First-principles data

[r2SCAN+rVV10] tetragonal ordered Mg₀.₅Hg₀.₂₅Cd₀.₂₅Se (I4̄2m): electron effective mass mn* (density of states) = 0.15 m₀, NC (300 K) = 1.5e+18 cm^-3, energy of the next conduction band above the lowest one = 2.14 eV, hole effective mass = 0.91 m₀, density-of-states mass md* for holes = 1.8 m₀, effective density of states in the valence band at 300 K = 5.9e+19 cm^-3